compound; symmetry; method; result
lithium ytterbium aluminum fluoride (LiYbAlF6); P-31c, trigonal; Boltzmann equation in r2SCAN; "share of the lattice thermal conductivity that is tunnelling between modes at 300 K by the Boltzmann equation in r2SCAN 12 %; mean lattice thermal conductivity at 300 K by the Boltzmann equation in r2SCAN 2.71 W/(m K)"
NaBC; P63/mmc, hexagonal; DFT-r2SCAN; "share of the lattice thermal conductivity that is tunnelling between modes at 300 K by the Boltzmann equation in r2SCAN 0.0 %; ratio of the best direction's lattice thermal conductivity to the worst's at 300 K by the Boltzmann equation in r2SCAN 4.31; lattice thermal conductivity in its worst direction at 300 K by the Boltzmann equation in r2SCAN 26.61 W/(m K); mean width of the phonons, as a share of their frequency, at 300 K by the Boltzmann equation in r2SCAN 0.6 %; lattice thermal conductivity in its best direction at 300 K by the Boltzmann equation in r2SCAN 114.84 W/(m K); free path beyond which half of the heat is carried at 300 K by the Boltzmann equation in r2SCAN 52.8 nm"
CuBS2; I-42d, tetragonal; Boltzmann equation in r2SCAN; "share of the lattice thermal conductivity that is tunnelling between modes at 300 K by the Boltzmann equation in r2SCAN 2 %; mean lattice thermal conductivity in r2SCAN at 300 K 11.6 W/(m K); ratio of the best direction's lattice thermal conductivity to the worst's at 300 K by the Boltzmann equation in r2SCAN 1.16; lattice thermal conductivity in its worst direction at 300 K by the Boltzmann equation in r2SCAN 11.02 W/(m K); mean width of the phonons, as a share of their frequency, at 300 K by the Boltzmann equation in r2SCAN 1.6 %"
PtSiS; P21/c, monoclinic; Boltzmann equation in r2SCAN; "share of the lattice thermal conductivity that is tunnelling between modes at 300 K by the Boltzmann equation in r2SCAN 0.0 %; mean lattice thermal conductivity in r2SCAN at 300 K 28.2 W/(m K); ratio of the best direction's lattice thermal conductivity to the worst's at 300 K by the Boltzmann equation in r2SCAN 1.59; lattice thermal conductivity in its worst direction at 300 K by the Boltzmann equation in r2SCAN 20.85 W/(m K); mean width of the phonons, as a share of their frequency, at 300 K by the Boltzmann equation in r2SCAN 0.3 %"
zinc scandium gallium oxide (Zn3ScGaO6); R3m, rhombohedral; Boltzmann equation in r2SCAN; "share of the lattice thermal conductivity that is tunnelling between modes at 300 K by the Boltzmann equation in r2SCAN 2 %; mean lattice thermal conductivity at 300 K by the Boltzmann equation in r2SCAN 18.97 W/(m K); ratio of the best direction's lattice thermal conductivity to the worst's at 300 K by the Boltzmann equation in r2SCAN 2.44; lattice thermal conductivity in its worst direction at 300 K by the Boltzmann equation in r2SCAN 9.69 W/(m K); mean width of the phonons, as a share of their frequency, at 300 K by the Boltzmann equation in r2SCAN 1.4 %; lattice thermal conductivity in r2SCAN at 300 K in grains of 20 nm 6.1 W/(m K)"